Computed values

Compound, Symmetry, Method, Volume of the unit cell [Å³], Number of formula units Z
3C-SiC, "F-43m, No. 216", PET-OMAD-S (machine-learned potential), 82.76, 4